formula; space group; functional; largest principal static electronic refractive index n(0); E0 (Wemple-DiDomenico model) [eV]
HgBaS2; Pmc21, No. 26; r2SCAN+rVV10 with the gap of HSE06, with independent particles; 2.50; 5.0